Computed values

Ca5OS4 in I4/mmm / SevenNet-l3i5 (machine-learned potential) / unit cell volume: 434.6 Å³ / number of atoms in the cell: 20 / volume per atom: 21.73 Å³